Computed values

formula & space group & functional & net magnetization [Bohr magnetons per atom] \\
\hline
Al$_{2}$WO$_{6}$ & P$\bar{3}$1m, #162 & DFT (r2SCAN) & 0.00 \\
Hf$_{3}$CoRh$_{2}$ & P4/mmm, #123 & DFT (r2SCAN) & 0.00 \\